Computed values

r2SCAN meta-GGA run on As₆Sc₅Ti (space group C2/m, #12) finished: volume of the conventional unit cell = 476.7 Å³, number of atoms in the cell = 24
GFN1-xTB (tight binding) run on brookite (O₂Ti) finished: volume of the conventional unit cell (Z = 8) = 230.4 Å³, volume per atom = 9.598 Å³
SevenNet-l3i5 (machine-learned potential) run on CoMnPt₆ (space group P4mm, #99) finished: volume of the conventional unit cell (Z = 1) = 119.7 Å³, volume per atom = 14.97 Å³
EAM (force field) run on CoCu₃Ni (space group Imm2, #44) finished: volume of the conventional unit cell = 115.0 Å³, number of atoms in the cell = 10, volume per atom = 11.50 Å³
PET-MAD-S 1.6 (machine-learned potential) run on In4AlN5 (space group I-4m2) finished: volume of the conventional unit cell = 288.1 Å³, number of atoms in the cell = 20
DFT-LDA run on FeNi₂Te₄ (space group C2/m, #12) finished: volume of the conventional unit cell = 267.7 Å³, number of formula units Z = 2, volume per atom = 19.12 Å³
r2SCAN meta-GGA run on As₃P₂SeY₆ (space group C2/m, #12) finished: volume of the conventional unit cell (24 atoms) = 574.8 Å³, volume per atom = 23.95 Å³
SOGGA11 run on O₄PTi (space group Cmcm, #63) finished: volume of the conventional unit cell (Z = 4) = 274.7 Å³
HSE12s run on Ge₂Ni₂Y (space group P4/nmm, #129) finished: volume of the conventional unit cell (10 atoms) = 156.6 Å³, volume per atom = 15.66 Å³
WC run on LiNa₂RbS₂ (space group P4mm, #99) finished: volume of the conventional unit cell (6 atoms) = 148.4 Å³
SevenNet-l3i5 (machine-learned potential) run on Al2Ge2O7 (space group C2/c) finished: volume of the conventional unit cell = 523.8 Å³, number of formula units Z = 4, volume per atom = 11.90 Å³
RPBE run on B₃Cr₅ (space group I4/mcm, #140) finished: volume of the conventional unit cell (32 atoms) = 298.9 Å³
DFT (PBEsol) run on Mg₆SSe₂Te₃ (space group Pm, #6) finished: volume of the conventional unit cell (12 atoms) = 345.4 Å³
r2SCAN meta-GGA run on rutile NbO₂ (space group P4₂/mnm, #136) finished: volume of the conventional unit cell = 70.62 Å³, number of formula units Z = 2
r2SCAN meta-GGA run on Y2Rh3In (space group P-3m1) finished: volume of the conventional unit cell (Z = 2) = 223.4 Å³
MACE-MPA-0+D3(BJ) (machine-learned potential) run on GaScO3 (space group C2/m) finished: volume of the conventional unit cell = 221.8 Å³, number of atoms in the cell = 20, volume per atom = 11.09 Å³